Calculated properties

## trippkeite copper(II) metaarsenite
GGA-PBE results
remark: the highest polar mode's
TO phonon at Γ: 707 cm⁻¹